Computed values

According to r2SCAN+U+rVV10, MnCl3 [P-1] has a me* of 6.20 m_0.
According to mBEEF, BTeF [Amm2] has a me* of 0.61 m_0.
According to r2SCAN, KGd2NbO6 [C2/m] has a me* of 5.10 m_0.
At the r2SCAN level, K2Hf(PO4)2 [P-3] shows a me* of 0.65 m_0.
At the r2SCAN+rVV10 level, C2H3ClOS [Pnma] shows a me* of 6.70 m_0.
According to r2SCAN, BaTaH7 [P21] has a me* of 1.00 m_0.
According to r2SCAN+rVV10, GaAgLa2Se5 [Cmc21] has a me* of 0.42 m_0.
According to r2SCAN, NaPuWO4(SeO4) [I-4] has a me* of 2.70 m_0.
According to r2SCAN+rVV10, Pb2TeSe [R-3m] has a me* of 0.17 m_0.
According to LAK, AuScO2 [P63/mmc] has a me* of 0.65 m_0.
At the r2SCAN level, SrSnF6 [R-3m] shows a me* of 0.61 m_0.
At the HSE06 level, In2CuAuTe4 [I-42m] shows a me* of 0.04 m_0.